DFT results

With r²SCAN+D4, we obtain for a neutral gold monovacancy in ZnAu (space group P213) (supercell of 32 atoms, under zinc-rich conditions) a defect formation energy of 0.57 eV. With r²SCAN+D3(BJ)-ATM, we obtain for the neutral titanium self-interstitial in ZnTi2O (space group P21/m) (32-atom cell, chemical potentials of the pure elements) a defect formation energy of 1.98 eV. Calculations on a neutral tin monovacancy in half-Heusler SnNiTi (space group F-43m) (tin-rich environment) with r2SCAN yield a defect formation energy of 5.06 eV. Calculations on the neutral nitrogen self-interstitial in NbZrHf2N4 (space group I-4m2) (32-atom cell, chemical potentials of the pure elements) with HSE06 (remark: doubtful: it includes the strain energy of another functional's geometry) yield a defect formation energy of 3.10 eV. With HSE06, we obtain for a neutral boron monovacancy (3-fold site) in CsB3H8 (space group Cmcm) (72-atom cell, chemical potentials of the pure elements) (remark: doubtful: it includes the strain energy of another functional's geometry) a defect formation energy of 2.74 eV. With r2SCAN, we obtain for a neutral niobium antisite on the tungsten site (next to 6 Ge and 4 Si) in W2Nb2Ge3Si5 (space group Pmm2) (24-atom cell, chemical potentials of the pure elements) a defect formation energy of -0.75 eV. Calculations on a neutral S vacancy (site 2 of 3) in TiMn2S6 (space group P-3m1) (36-atom cell, from the pure elements) with PET-OMat-S (machine-learned potential) (remark: doubtful: it includes the strain energy of another functional's geometry) yield a defect formation energy of 1.39 eV. Calculations on a neutral La-on-Au antisite in LaAuGa2 (space group R-3m) (32-atom cell, from the pure elements) with PET-MAD-S 1.6 (machine-learned potential) yield a defect formation energy of 2.02 eV. With r2SCAN, we obtain for a neutral indium monovacancy in AlInN2 (space group Pmc21) (indium-rich environment) a defect formation energy of 6.11 eV. With r2SCAN, we obtain for a neutral Si vacancy in Si2As2H7 (space group P21/c) (Si-rich) a defect formation energy of 0.21 eV. Calculations on a neutral Ta vacancy in TaNbSi2P2 (space group P4mm) (24-atom cell, from the pure elements) with HSE06 (remark: doubtful: it includes the strain energy of another functional's geometry) yield a defect formation energy of 4.89 eV. Calculations on a neutral sulfur monovacancy in Ga2BaGeS6 (space group P3) (sulfur-rich environment) with r2SCAN yield a defect formation energy of 1.55 eV.